DFT results

According to DFT (r2SCAN), Ti2ZnB2 [No. 65] has a shear modulus of 152.5 GPa and a Young's modulus of 356 GPa.